Simulation summary

According to r²SCAN, NiCo3Te8 [P2/m, No. 10] has a volume of the conventional unit cell of 271.4 Å³ and a number of atoms in the cell of 12.